Simulation summary

When KMnCmWO6 in P21 is calculated with r2SCAN+U, the sizes of spin moments (with spin-orbit coupling, Mn) is 4.16 μB and the sizes of spin moments (with spin-orbit coupling, Cm) is 6.27 μB.
We ran r2SCAN+U on PuTa4O11 in P6322 and found that its sizes of spin moments (with spin-orbit coupling, Pu) is 4.48 μB and its net spin moment (with spin-orbit coupling) is 5.75 μB per formula unit.